DFT results

PtRu₂ (#139) was studied in DFT-r2SCAN, where its average net Bader charge per Ru atom equals 0.19 e and its average net Bader charge per Pt atom equals -0.38 e. FeSO4 (Pnma) was studied in r2SCAN+U, where its average net Bader charge per Fe atom equals 1.58 e, its average net Bader charge per S atom equals 4.11 e and its average net Bader charge per O atom equals -1.42 e. C₁₂H₁₅NO₆ (#4) was studied in r2SCAN+rVV10, where its average net Bader charge per C atom equals 0.43 e, its average net Bader charge per H atom equals 0.14 e, its average net Bader charge per O atom equals -1.01 e and its average net Bader charge per N atom equals -1.30 e. Within DFT-r2SCAN, SnRh₂BaSb (#129) is found to have an average net Bader charge per Ba atom of 1.26 e, an average net Bader charge per Rh atom of -0.76 e, an average net Bader charge per Sn atom of 0.27 e and an average net Bader charge per Sb atom of 0.00 e. C₈H₁₀FeN₄O₆S₂ (#2) was studied in r2SCAN+rVV10, where its average net Bader charge per Fe atom equals 1.45 e, its average net Bader charge per C atom equals 0.84 e, its average net Bader charge per O atom equals -1.28 e, its average net Bader charge per N atom equals -1.35 e, its average net Bader charge per H atom equals 0.50 e and its average net Bader charge per S atom equals -0.02 e. IrMnAgO₆ (#163) was studied in DFT-r2SCAN, where its average net Bader charge per Ag atom equals 1.10 e, its average net Bader charge per Mn atom equals 1.98 e, its average net Bader charge per Ir atom equals 2.27 e and its average net Bader charge per O atom equals -0.89 e. Zn₃MgY₄ (#47) was studied in DFT-r2SCAN, where its average net Bader charge per Y atom equals 1.37 e, its average net Bader charge per Mg atom equals -0.26 e and its average net Bader charge per Zn atom equals -1.74 e. C₁₂H₁₂CuN₂O₂S (#2) was studied in r2SCAN+rVV10, where its average net Bader charge per N atom equals -1.38 e, its average net Bader charge per H atom equals 0.06 e, its average net Bader charge per Cu atom equals 1.20 e, its average net Bader charge per C atom equals 0.25 e, its average net Bader charge per O atom equals -1.15 e and its average net Bader charge per S atom equals 0.18 e. YNbGa (P4/nmm) was studied in DFT-r2SCAN, where its average net Bader charge per Y atom equals 1.58 e, its average net Bader charge per Nb atom equals 0.17 e and its average net Bader charge per Ga atom equals -1.75 e. La6Rh2N (P21/c) was studied in DFT-r2SCAN, where its average net Bader charge per La atom equals 1.01 e, its average net Bader charge per Rh atom equals -2.05 e and its average net Bader charge per N atom equals -1.79 e. Gd₃SbO₃ (#12) was studied in DFT-r2SCAN, where its average net Bader charge per Gd atom equals 1.97 e, its average net Bader charge per Sb atom equals -1.67 e and its average net Bader charge per O atom equals -1.41 e. ZnPtHf (#189) was studied in DFT-r2SCAN, where its average net Bader charge per Hf atom equals 1.81 e, its average net Bader charge per Pt atom equals -1.88 e and its average net Bader charge per Zn atom equals 0.07 e. Within DFT-r2SCAN, MgVTeO6 (P-31c) is found to have an average net Bader charge per Mg atom of 1.79 e, an average net Bader charge per V atom of 2.20 e, an average net Bader charge per Te atom of 3.42 e and an average net Bader charge per O atom of -1.24 e. Within DFT-r2SCAN, Au₄Mg₆Ba (#187) is found to have an average net Bader charge per Ba atom of 1.21 e, an average net Bader charge per Mg atom of 1.49 e and an average net Bader charge per Au atom of -2.54 e. HfY₂Na₂S₆ (#12) was studied in DFT-r2SCAN, where its average net Bader charge per Na atom equals 0.87 e, its average net Bader charge per Y atom equals 2.03 e, its average net Bader charge per Hf atom equals 2.29 e and its average net Bader charge per S atom equals -1.35 e. Within r2SCAN+rVV10, C₅H₉NO₂ (#19) is found to have an average net Bader charge per C atom of 0.46 e, an average net Bader charge per H atom of 0.15 e, an average net Bader charge per O atom of -1.28 e and an average net Bader charge per N atom of -1.12 e. Within r2SCAN+rVV10, K4CuAuSb2 (C2/m) is found to have an average net Bader charge per K atom of 0.75 e, an average net Bader charge per Cu atom of -0.19 e, an average net Bader charge per Au atom of -0.76 e and an average net Bader charge per Sb atom of -1.02 e. Ti₂Cu₂Nd₂Ba₂O₁₁ (#123) was studied in r2SCAN+U, where its average net Bader charge per Ba atom equals 1.58 e, its average net Bader charge per Nd atom equals 2.22 e, its average net Bader charge per Cu atom equals 1.10 e, its average net Bader charge per Ti atom equals 2.37 e and its average net Bader charge per O atom equals -1.32 e. Within DFT-r2SCAN, Ca3Cu3Si (C2/m) is found to have an average net Bader charge per Ca atom of 1.33 e, an average net Bader charge per Cu atom of -1.04 e and an average net Bader charge per Si atom of -0.87 e.